[DFT (r2SCAN)] ZrNb3(PO4)6 (space group R3): cell volume V (hexagonal axes, Z = 3) = 1489 Å³, volume per atom = 14.60 Å³
[r2SCANh] Ca3HgTi4O12 (space group P42mc): volume of the conventional unit cell (Z = 2) = 446.0 Å³, volume per atom = 11.15 Å³
[PET-MAD (a learned potential that was trained on r2SCAN), at its own relaxed structure and not DFT's] Cu3Au-type PdAu3: volume of the unit cell (4 atoms) = 68.32 Å³
[r2SCAN+rVV10] Cs3(OH)3·2H2O (space group Imm2): unit-cell volume = 405.3 Å³, number of formula units Z = 2
[r2SCAN+rVV10] MgGaSe2Br (space group P3m1): unit-cell volume (Z = 1) = 123.3 Å³
[r2SCAN+D4] Ge2SeS (space group Pm): unit cell volume = 92.44 Å³, number of formula units Z = 1, volume per atom = 23.11 Å³
[DFT (r2SCAN)] Mg2ZrPt5 (space group I4/mmm): unit cell volume = 253.9 Å³, number of formula units Z = 2
[DFT (r2SCAN)] AgCuHgSnSe4 (space group Aem2): cell volume (Z = 4) = 852.6 Å³, volume per atom = 26.64 Å³
[SevenNet-0 (machine-learned potential)] NbSiC2 (space group P3m1): volume of the conventional unit cell = 98.75 Å³, number of formula units Z = 2
[DFT (PBEsol)] Ru3IrGa4 (space group Im-3m): unit cell volume (Z = 2) = 215.1 Å³, volume per atom = 13.44 Å³
[WC] Hg2Zn4SeTe5 (space group P3m1): cell volume V = 348.3 Å³, number of formula units Z = 1, volume per atom = 29.02 Å³
[PBE+D3(BJ)] HfSnS3Se (space group Cm): unit-cell volume (12 atoms) = 277.0 Å³
[hybrid DFT (HSE06)] Bi14CrO24 (space group P1): unit cell volume = 668.1 Å³, number of formula units Z = 1
[MACE-MPA-0 (machine-learned potential)] Hf4WC5 (space group R-3m): volume of the conventional unit cell (hexagonal axes) = 361.6 Å³, number of formula units Z = 3
[PET-MAD-S 1.6 (machine-learned potential)] Li2PbWO6 (space group P4/m): unit-cell volume = 120.0 Å³, number of atoms in the cell = 10
[DFT (r2SCAN)] CaBeF4 (space group I41/amd): unit cell volume (Z = 4) = 287.5 Å³
[MACE-MPA-0+D3(BJ) (machine-learned potential)] Mg4GeSnO8 (space group P2/m): unit cell volume = 148.1 Å³, number of formula units Z = 1
[DFT (PBEsol)] Y2TiAlO6 (space group P4/mmm): unit-cell volume = 106.7 Å³, number of formula units Z = 1
[DFT (r2SCAN)] ScZnAl (space group Cmcm): cell volume V (24 atoms) = 412.6 Å³
[BEEF-vdW] BSb (space group F-43m): volume of the conventional unit cell (Z = 4) = 148.5 Å³
[DFT (r2SCAN)] Tm4ZrN5 (space group I4/m): unit cell volume = 264.6 Å³, number of atoms in the cell = 20
[DFT (PBE)] InGaSb2 (space group P3m1): unit cell volume = 133.0 Å³, number of formula units Z = 1
[SevenNet-l3i5 (machine-learned potential)] Y6Cu2ZnAg3 (space group I4mm): volume of the conventional unit cell = 552.4 Å³, number of atoms in the cell = 24
[vdW-DF3-opt2] P (space group Pa-3): conventional cell volume (8 atoms) = 246.1 Å³